Simulation summary

Formula & Method & Conduction band discontinuity ΔEc (positive if higher in Si0.875Ge0.125) [eV] & Valence band discontinuity ΔEv (positive if higher in Si) [eV] & Theoretical band gap Eg of Si [eV] & Theoretical band gap Eg of Si0.875Ge0.125 [eV] \\
\hline
Si/Si0.875Ge0.125 interface, (001) orientation, at the in-plane lattice constant of Si0.75Ge0.25 & HSE06+SOC & 0.0988 & -0.0629 & 0.961 & 0.997 \\